Experimentally, LiBO2 (P21/c) has a formation enthalpy of -1032.2 kJ/mol, or -2.6745 eV/atom (298.15 K). With r2SCAN+rVV10, we obtain for LiBO2 (space group I-42m, tetragonal) a ΔEf of -2.53 eV/atom.